With DD-r2SCANH with spin-orbit coupling, we obtain for ZnHgCuAgBr6 (C2, No. 5) an excess of the least direct gap over the band gap by DD-r2SCANH of 0.11 eV.